Calculated properties

Ti3Cu2In2 [Cmmm] / r²SCAN / Drude plasma frequency 2.09 eV / Fermi velocity v$_{F}$ (rms) 2.51 ×10⁵ m/s / bulk resistivity × electron mean free path 31.4 ×10⁻¹⁶ Ω m² / minimum plasma frequency 1.50 eV / max. plasma freq. 2.92 eV / figure of merit ρλ along the optimal transport axis 18.2 ×10⁻¹⁶ Ω m²
SrLa$_{2}$GaN [P4/mmm, No. 123] / r²SCAN+rVV10 / Drude plasma frequency 2.32 eV / Fermi velocity v$_{F}$ (rms) 3.20 ×10⁵ m/s / bulk resistivity × electron mean free path 31.0 ×10⁻¹⁶ Ω m² / minimum plasma frequency 2.31 eV / max. plasma freq. 2.33 eV / figure of merit ρλ along the optimal transport axis 30.8 ×10⁻¹⁶ Ω m²
La6SiSe2S3 [C2/m] / r²SCAN+rVV10 / Drude plasma frequency 3.15 eV / Fermi velocity v$_{F}$ (rms) 5.01 ×10⁵ m/s / bulk resistivity × electron mean free path 26.3 ×10⁻¹⁶ Ω m² / minimum plasma frequency 2.64 eV / max. plasma freq. 3.40 eV / figure of merit ρλ along the optimal transport axis 23.2 ×10⁻¹⁶ Ω m²
Ca$_{8}$BiSb$_{5}$ [I$\bar{4}$, No. 82] / r²SCAN+rVV10 / Drude plasma frequency 1.92 eV / Fermi velocity v$_{F}$ (rms) 2.42 ×10⁵ m/s / bulk resistivity × electron mean free path 37.1 ×10⁻¹⁶ Ω m² / minimum plasma frequency 1.91 eV / max. plasma freq. 1.92 eV / figure of merit ρλ along the optimal transport axis 36.8 ×10⁻¹⁶ Ω m²
TiVMnFe [F-43m] / r²SCAN / Drude plasma frequency 5.28 eV / Fermi velocity v$_{F}$ (rms) 5.04 ×10⁵ m/s / bulk resistivity × electron mean free path 9.68 ×10⁻¹⁶ Ω m² / transport spin polarization P$_{t}$ 24 %
Li$_{4}$Ba [P6$_{3}$/mmc, No. 194] / r²SCAN / Drude plasma frequency 2.70 eV / Fermi velocity v$_{F}$ (rms) 3.84 ×10⁵ m/s / bulk resistivity × electron mean free path 28.2 ×10⁻¹⁶ Ω m² / minimum plasma frequency 2.41 eV / max. plasma freq. 3.21 eV / figure of merit ρλ along the optimal transport axis 23.0 ×10⁻¹⁶ Ω m²
SrLaAgAu [Amm2] / r²SCAN / Drude plasma frequency 3.70 eV / Fermi velocity v$_{F}$ (rms) 4.56 ×10⁵ m/s / bulk resistivity × electron mean free path 17.3 ×10⁻¹⁶ Ω m² / minimum plasma frequency 2.80 eV / max. plasma freq. 4.44 eV / figure of merit ρλ along the optimal transport axis 12.2 ×10⁻¹⁶ Ω m²
Sc8P3Te4S [R-3m] / r²SCAN / Drude plasma frequency 3.10 eV / Fermi velocity v$_{F}$ (rms) 4.20 ×10⁵ m/s / bulk resistivity × electron mean free path 23.1 ×10⁻¹⁶ Ω m² / minimum plasma frequency 1.86 eV / max. plasma freq. 3.56 eV / figure of merit ρλ along the optimal transport axis 17.8 ×10⁻¹⁶ Ω m²
YNi$_{2}$Ga$_{2}$ [P4/nmm, No. 129] / r²SCAN / Drude plasma frequency 4.65 eV / Fermi velocity v$_{F}$ (rms) 4.65 ×10⁵ m/s / bulk resistivity × electron mean free path 11.2 ×10⁻¹⁶ Ω m² / minimum plasma frequency 3.56 eV / max. plasma freq. 5.11 eV / figure of merit ρλ along the optimal transport axis 9.17 ×10⁻¹⁶ Ω m²
NiPt$_{3}$ [Cmmm, No. 65] / r²SCAN / Drude plasma frequency 6.92 eV / Fermi velocity v$_{F}$ (rms) 5.47 ×10⁵ m/s / bulk resistivity × electron mean free path 6.36 ×10⁻¹⁶ Ω m² / minimum plasma frequency 6.48 eV / max. plasma freq. 7.56 eV / figure of merit ρλ along the optimal transport axis 5.59 ×10⁻¹⁶ Ω m²
MnNi$_{6}$Zn$_{3}$ [P2$_{1}$/m, No. 11] / r²SCAN / Drude plasma frequency 4.47 eV / Fermi velocity v$_{F}$ (rms) 4.27 ×10⁵ m/s / bulk resistivity × electron mean free path 13.1 ×10⁻¹⁶ Ω m² / minimum plasma frequency 4.05 eV / max. plasma freq. 4.87 eV / figure of merit ρλ along the optimal transport axis 11.8 ×10⁻¹⁶ Ω m²
Ti$_{3}$Nb$_{3}$Sn$_{2}$ [Pmm2, No. 25] / r²SCAN / Drude plasma frequency 2.91 eV / Fermi velocity v$_{F}$ (rms) 2.26 ×10⁵ m/s / bulk resistivity × electron mean free path 15.0 ×10⁻¹⁶ Ω m² / minimum plasma frequency 2.89 eV / max. plasma freq. 2.95 eV / figure of merit ρλ along the optimal transport axis 14.3 ×10⁻¹⁶ Ω m²
Y$_{3}$Co [C2/m, No. 12] / r²SCAN / Drude plasma frequency 1.54 eV / Fermi velocity v$_{F}$ (rms) 1.83 ×10⁵ m/s / bulk resistivity × electron mean free path 40.8 ×10⁻¹⁶ Ω m² / minimum plasma frequency 1.20 eV / max. plasma freq. 1.71 eV / figure of merit ρλ along the optimal transport axis 33.2 ×10⁻¹⁶ Ω m²
La2TiPd3As4 [P-4m2] / r²SCAN / Drude plasma frequency 2.80 eV / Fermi velocity v$_{F}$ (rms) 3.78 ×10⁵ m/s / bulk resistivity × electron mean free path 29.8 ×10⁻¹⁶ Ω m² / minimum plasma frequency 0.96 eV / max. plasma freq. 3.36 eV / figure of merit ρλ along the optimal transport axis 21.5 ×10⁻¹⁶ Ω m²
Pd2Te2Se [P21/m] / r²SCAN / Drude plasma frequency 3.95 eV / Fermi velocity v$_{F}$ (rms) 5.50 ×10⁵ m/s / bulk resistivity × electron mean free path 18.2 ×10⁻¹⁶ Ω m² / minimum plasma frequency 3.49 eV / max. plasma freq. 4.36 eV / figure of merit ρλ along the optimal transport axis 14.9 ×10⁻¹⁶ Ω m²
Zr$_{5}$Sb$_{3}$N [P6$_{3}$/mcm, No. 193] / r²SCAN / Drude plasma frequency 2.47 eV / Fermi velocity v$_{F}$ (rms) 2.69 ×10⁵ m/s / bulk resistivity × electron mean free path 23.6 ×10⁻¹⁶ Ω m² / minimum plasma frequency 2.02 eV / max. plasma freq. 3.19 eV / figure of merit ρλ along the optimal transport axis 14.5 ×10⁻¹⁶ Ω m²
La$_{2}$Pt$_{4}$GaP$_{3}$ [P$\bar{4}$m2, No. 115] / r²SCAN / Drude plasma frequency 4.07 eV / Fermi velocity v$_{F}$ (rms) 5.78 ×10⁵ m/s / bulk resistivity × electron mean free path 17.8 ×10⁻¹⁶ Ω m² / minimum plasma frequency 3.28 eV / max. plasma freq. 4.41 eV / figure of merit ρλ along the optimal transport axis 15.0 ×10⁻¹⁶ Ω m²
BaScPt$_{2}$Ga$_{2}$ [P$\bar{3}$m1, No. 164] / r²SCAN / Drude plasma frequency 4.00 eV / Fermi velocity v$_{F}$ (rms) 5.05 ×10⁵ m/s / bulk resistivity × electron mean free path 17.4 ×10⁻¹⁶ Ω m² / minimum plasma frequency 2.04 eV / max. plasma freq. 4.69 eV / figure of merit ρλ along the optimal transport axis 13.4 ×10⁻¹⁶ Ω m²
DyMoC$_{2}$ [Pnma, No. 62] / r²SCAN / Drude plasma frequency 3.26 eV / Fermi velocity v$_{F}$ (rms) 4.04 ×10⁵ m/s / bulk resistivity × electron mean free path 20.6 ×10⁻¹⁶ Ω m² / minimum plasma frequency 2.76 eV / max. plasma freq. 3.82 eV / figure of merit ρλ along the optimal transport axis 16.3 ×10⁻¹⁶ Ω m²
Eu2RhH7 [C2/c] / r²SCAN / Drude plasma frequency 0.23 eV / Fermi velocity v$_{F}$ (rms) 0.64 ×10⁵ m/s / bulk resistivity × electron mean free path 779 ×10⁻¹⁶ Ω m² / minimum plasma frequency 0.15 eV / max. plasma freq. 0.29 eV / figure of merit ρλ along the optimal transport axis 530 ×10⁻¹⁶ Ω m²
Li$_{3}$Cu$_{2}$Ge$_{2}$ [R$\bar{3}$m, No. 166] / r²SCAN / Drude plasma frequency 5.94 eV / Fermi velocity v$_{F}$ (rms) 8.87 ×10⁵ m/s / bulk resistivity × electron mean free path 12.9 ×10⁻¹⁶ Ω m² / minimum plasma frequency 5.35 eV / max. plasma freq. 6.22 eV / figure of merit ρλ along the optimal transport axis 11.9 ×10⁻¹⁶ Ω m²
SrPd$_{2}$ [P6$_{3}$/mmc, No. 194] / r²SCAN / Drude plasma frequency 2.41 eV / Fermi velocity v$_{F}$ (rms) 4.57 ×10⁵ m/s / bulk resistivity × electron mean free path 42.2 ×10⁻¹⁶ Ω m² / minimum plasma frequency 1.89 eV / max. plasma freq. 2.64 eV / figure of merit ρλ along the optimal transport axis 36.6 ×10⁻¹⁶ Ω m²
Ba2ZrIrO6 [Fm-3m] / r²SCAN / Drude plasma frequency 1.98 eV / Fermi velocity v$_{F}$ (rms) 2.43 ×10⁵ m/s / bulk resistivity × electron mean free path 31.9 ×10⁻¹⁶ Ω m² / transport spin polarization P$_{t}$ -100 %
Ag$_{5}$ZnGa$_{4}$ [C2/m, No. 12] / r²SCAN / Drude plasma frequency 6.42 eV / Fermi velocity v$_{F}$ (rms) 9.85 ×10⁵ m/s / bulk resistivity × electron mean free path 12.3 ×10⁻¹⁶ Ω m² / minimum plasma frequency 5.89 eV / max. plasma freq. 7.28 eV / figure of merit ρλ along the optimal transport axis 9.97 ×10⁻¹⁶ Ω m²